| compound | space group | functional | result |
|---|---|---|---|
| Sn₃O₄ | Pbam, orthorhombic | r2SCAN shifted to the HSE06 gap | calculated absorption threshold measured from the band-gap energy 1.01 eV; photon energy hν at the 10 per micron onset of direct absorption 3.05 eV; linear absorption coefficient (direct transitions, 589 nm) 0.85 per μm; limiting efficiency of a 0.5-micrometre-thick solar cell based on the direct absorption spectrum 13.9 % |
| V₂ScO₆ | Cm, monoclinic | r2SCAN+U shifted to the HSE06 gap | calculated absorption threshold measured from the band-gap energy 0.07 eV; photon energy hν at the 10 per micron onset of direct absorption 2.49 eV; linear absorption coefficient (direct transitions, 589 nm) 6.6 per μm; limiting efficiency of a 0.5-micrometre-thick solar cell based on the direct absorption spectrum 19.4 % |
| VCuRb₂Cl₆ | P3̄m1, trigonal | r2SCAN+U+rVV10 shifted to the HSE06 gap | calculated absorption threshold measured from the band-gap energy 0.07 eV; linear absorption coefficient (direct transitions, 589 nm) 6.9 per μm; limiting efficiency of a 0.5-micrometre-thick solar cell based on the direct absorption spectrum 20.7 % |
| SnHgRb₂Te₄ | I4̄2m, tetragonal | r2SCAN+rVV10 shifted to the HSE06 gap | calculated absorption threshold measured from the band-gap energy 0.54 eV; photon energy hν at the 10 per micron onset of direct absorption 2.12 eV; linear absorption coefficient (direct transitions, 589 nm) 9.6 per μm; limiting efficiency of a 0.5-micrometre-thick solar cell based on the direct absorption spectrum 18.6 % |
| InAuTe₂ | Pbcn, orthorhombic | r2SCAN+rVV10 shifted to the HSE06 gap | calculated absorption threshold measured from the band-gap energy 0.16 eV; photon energy hν at the 10 per micron onset of direct absorption 2.38 eV; linear absorption coefficient (direct transitions, 589 nm) 5.2 per μm; limiting efficiency of a 0.5-micrometre-thick solar cell based on the direct absorption spectrum 24.8 % |
| Au₂BaSiSe₃S | P1, triclinic | r2SCAN+rVV10 shifted to the HSE06 gap | calculated absorption threshold measured from the band-gap energy 1.13 eV; photon energy hν at the 10 per micron onset of direct absorption 3.11 eV; linear absorption coefficient (direct transitions, 589 nm) 0.46 per μm; limiting efficiency of a 0.5-micrometre-thick solar cell based on the direct absorption spectrum 10.9 % |
| Fe₂CeF₈ | Cm, monoclinic | r2SCAN+U shifted to the HSE06 gap | calculated absorption threshold measured from the band-gap energy 0.39 eV; photon energy hν at the 10 per micron onset of direct absorption 1.66 eV; linear absorption coefficient (direct transitions, 589 nm) 0.00 per μm; limiting efficiency of a 0.5-micrometre-thick solar cell based on the direct absorption spectrum 5.3 % |
| CuLa₃Se₆ | P2₁/m, monoclinic | r2SCAN+rVV10 shifted to the HSE06 gap | calculated absorption threshold measured from the band-gap energy 0.13 eV; photon energy hν at the 10 per micron onset of direct absorption 2.02 eV; limiting efficiency of a 0.5-micrometre-thick solar cell based on the direct absorption spectrum 23.6 % |